Calculated properties

optB88-vdW gives cubic MoNbPdZr (F-43m, #216) a volume of the conventional unit cell (16 atoms) of 281.7 Å³. hybrid DFT (HSE06) predicts that rhombohedral manganese orthotellurate (Mn3TeO6) (R-3, #148) has a unit-cell volume (hexagonal axes, Z = 6) of 726.0 Å³. PET-OMat-S (machine-learned potential) predicts that Ti2AlC MAX phase (P63/mmc) has a unit cell volume of 112.0 Å³ and a number of atoms in the cell of 8. DFT-PBEsol predicts that CaGeTe2 (P4/mmm) has a cell volume (Z = 1) of 115.1 Å³.